Calculated properties

We ran DFT-HSE06 on orthorhombic SiBAs in Imm2 and found that its electron Fermi-surface complexity factor calculated with the HSE06 hybrid functional is 7.6, its HSE06 electron effective mass along the lightest direction is 0.29 m_e, its HSE06 electron effective mass along the heaviest direction is 0.32 m_e, its smallest HSE06-calculated vertical energy difference between the electron band and the next band near the CB edge is 0.11 eV, its assured electron complexity factor (HSE06) is 2.9 and its assured electron density-of-states effective mass (HSE06) is 0.59 m_e.
When monoclinic Ca₂HfSnN₄ in C2/m is calculated with DFT-HSE06, the electron Fermi-surface complexity factor calculated with the HSE06 hybrid functional is 3.3, the HSE06 electron effective mass along the lightest direction is 0.30 m_e, the HSE06 electron effective mass along the heaviest direction is 0.71 m_e, the smallest HSE06-calculated vertical energy difference between the electron band and the next band near the CB edge is 0.68 eV, the assured electron complexity factor (HSE06) is 1.7 and the assured electron density-of-states effective mass (HSE06) is 0.58 m_e.